Calculated properties

Tl3V5O14 (P31m) was studied in PBE+U, where its unit cell volume equals 370.9 Å³ and its number of formula units Z equals 1.
Within LAK, HfGeSi2O8 (I-4m2) is found to have a conventional cell volume of 243.7 Å³ and a number of formula units Z of 2.